Crystal & Space group & Theory & Heat of formation [eV/atom] \\
\hline
Al2GaCsCl8 & #148 & r²SCAN+rVV10 & -1.83 \\